Simulation summary

Calculations on the (211) surface of Fe13Pt3 (space group Pm-3m) with DFT-r2SCAN yield a surface energy of 2.44 J/m².

With DFT-r2SCAN, we obtain for HfTa4Nb2 (space group Ama2, orthorhombic) a plasma frequency of 2.34 eV, a rms Fermi velocity of 2.48 ×10⁵ m/s, a resistivity times mean free path of 24.0 ×10⁻¹⁶ Ω m², a lowest plasma frequency of 2.10 eV, a highest plasma frequency of 2.73 eV and a resistivity times mean free path along best axis of 18.4 ×10⁻¹⁶ Ω m².

With DFT-HSE06, we obtain for the Sn-Li pair (Sn_Zn–Li_Zn) in wurtzite ZnO (remark: Li_Zn probably holds its hole too weakly here) a binding energy (positive if they attract) (Li_Zn(-1) + Sn_Zn(+2) → Li_Zn–Sn_Zn(+1)) of 1.11 eV.

Calculations on SrYGaS4 (space group P2_1/m, monoclinic) with DFT-r2SCAN (remark: has imaginary modes; without LO-TO splitting) yield a highest zone-center phonon frequency of 402 cm⁻¹.

Calculations on HfRuGe (space group Pnma, orthorhombic) ((100) biaxial strain, ε = -0.5%) with r2SCAN+SOC yield a density of states within about 0.4 eV of the Fermi level of 0.358 states/eV per atom.

Calculations on Fm-3m Al(100) on Fm-3m SrO(100), fit 2 with r2SCAN+rVV10 with HSE06 band edges (remark: this method failed a lab check: a barrier's change between two metals on one substrate) yield an electron barrier of 1.45 eV and a hole barrier of 3.32 eV.

Calculations on Mg2Pd3Ga2 (space group C2/m, monoclinic) with DFT-r2SCAN yield a field gradient Vzz (Mg) of 0.43 ×10²¹ V/m², a field gradient's asymmetry (Mg) of 0.31, a quadrupole coupling size (Mg) of 2.07 MHz, a highest NQR line (Mg) of 0.611 MHz, a field gradient Vzz (Ga) of 5.22 ×10²¹ V/m² and a field gradient's asymmetry (Ga) of 0.26.

Calculations on Y(SeO3)Br (space group Pnma, orthorhombic) with DFT-r2SCAN yield a hole mass (along a) of 3.5 m_e, a hole mass (along c) of 5.6 m_e and a hole mass (along b) of 8.3 m_e.

With DFT-r2SCAN, we obtain for Ta2CrB2 (space group P4/mbm, tetragonal) a states at Fermi level with spin-orbit coupling of 0.26 per eV per atom and a cohesive energy with spin-orbit coupling of 6.91 eV/atom.

Calculations on Hf2Co3Ga (space group R-3m, rhombohedral) with DFT-r2SCAN yield a volume of 13.8 Å³ per atom.

With MACE-MPA-0 (machine-learned potential), we obtain for Ru5Rh3Co4 (space group P3m1, trigonal) a shear modulus (Hill average) of 141.1 GPa, a Young's modulus (Hill average) of 360.3 GPa, an elastic constant C11 of 510.5 GPa, an elastic constant C12 of 178.5 GPa, an elastic constant C13 of 148.6 GPa and an elastic constant C33 of 453.4 GPa.

Calculations on Pb3CdS4 (space group Pmn21) with PET-MAD-S 1.6 (machine-learned potential) (remark: without LO-TO splitting) yield a highest zone-center phonon frequency of 256 cm⁻¹.

Calculations on Y3Ni2Si4 (space group C2/m, monoclinic) with DFT-r2SCAN yield a states at the Fermi level per eV per atom of its element (Y 4d) of 0.56, a states at the Fermi level per eV per atom of its element (Ni 3d) of 0.44 and a states at the Fermi level per eV per atom of its element (Si 3p) of 0.24.

With r2SCAN+rVV10, we obtain for La6As5P (space group C2/m, monoclinic) a shear modulus of 45.3 GPa, a Young's modulus of 113 GPa, a Poisson ratio of 0.24, a density of 5.88 g/cm³, a hydrostatic bulk modulus of 72.8 GPa and a universal anisotropy index of 0.74.

Calculations on conduction-band electrons in Ba4TeSe3 (space group Pmmm, orthorhombic) with HSE06 + spin-orbit coupling yield a Seebeck coefficient at 300 K (doping 1e+18 per cm³) of -492 μV/K, a Seebeck coefficient at 300 K (doping 1e+19 per cm³) of -297 μV/K, a Seebeck coefficient at 300 K (doping 1e+20 per cm³) of -122 μV/K and a Seebeck coefficient at 300 K (doping 1e+21 per cm³) of -31 μV/K.

Calculations on the In 3d photoelectron line of CdInPS (space group R3m, rhombohedral) (reference: indium, in space group 139) with DFT-r2SCAN yield a binding energy from the valence band top of 443.71 eV, a binding energy shift of -0.19 eV, an initial state part of the shift of -0.93 eV and a screening part of the shift of 0.74 eV.